First-principles data

[r²SCAN] CaTiSeO6 [P-31c, #163]: Ti 3d orbital occupancy per atom = 1.9, band center ε_3d − E_VBM of occupied Ti states = -2.70 eV, Se 4p orbital occupancy per atom = 1.3, band center ε_4p − E_VBM of occupied Se states = -5.92 eV, O 2p orbital occupancy per atom = 4.9, band center ε_2p − E_VBM of occupied O states = -2.14 eV
[GGA-PBEsol] HfPdGe [P63mc, #186]: lowest zone-center optical phonon frequency (negative if imaginary) = 90.92 cm^-1, phonon-limited basal-plane resistivity at 300 K = 46.03 uOhm cm, ρc (phonon-limited, 300 K) = 96.00 uOhm cm, λe-ph = 0.338, 300 K electron mean free path = 13.59 nm
[r²SCAN] LiSb3O4Cl2 [Amm2], +2% biaxial strain in the (100) plane: lowest zone-center optical phonon frequency (negative if imaginary) = 66.75 cm^-1
[r2SCAN+rVV10] RhTeCl [C2/m, #12], at 600 K: phonon frequency at 50% of cumulative κ_lat (grain size 100 nm) = 60 cm^-1, phonon frequency at 90% of cumulative κ_lat (grain size 100 nm) = 107 cm^-1
[r²SCAN] TiTa3Nb [C2/m, #12]: average QTAIM charge of Ti = 1.02 e, average QTAIM charge of Ta = -0.31 e, average QTAIM charge of Nb = -0.08 e
[r²SCAN] Sr2InGaS5 [Cmc21, #36]: magnitude of e²qQ/h at the Ga site = 16.6 MHz, highest-frequency Ga NQR line = 8.87 MHz
[WC] CuPtAgAl [F-43m, #216]: volume = 14.5 Å^3/atom
[r2SCAN+U] NiMn2O4 [Fdd2]: energy separation to the next valence band of the same spin = 0.18 eV